Calculated properties

## gallium aluminum nitride (GaAl2N3) in Cc, Al monovacancy, site 4a at 0 0.25 0.5
r²SCAN with HSE06 band edges results
no. of unpaired electrons for defect charge -2: 1
no. of unpaired electrons for defect charge -3: 0.00

## YAuOSe in P4/nmm
r²SCAN+SOC results
energy separation of the spin-split valence bands: 0.00 meV
spin-splitting parameter α of the valence band: 0.00 eV Å
spin-splitting energy ΔE (CB): 0.00 meV
CB spin-splitting coefficient α: 0.00 eV Å

## Am(BH4)2 in Fdd2
DFT-r2SCAN results
theoretical smallest valence-to-conduction band separation at the same k-point: 0.70 eV
theoretical Eg (with SOC): 0.22 eV

## AuNa5Br2Cl2 in C2/m
DFT-r2SCAN results
orientationally averaged effective hole mass (harmonic average): 1.282 m₀
formation energy referenced to the C2/m phases of Na5AuCl4 and Na5AuBr4: 3.820 meV per atom